Simulation summary

Sr3MgGeN4 (space group Pnna) by r2SCAN → quadrupole coupling size (Ge) 17.4 MHz, highest NQR line (Ge) 2.83 MHz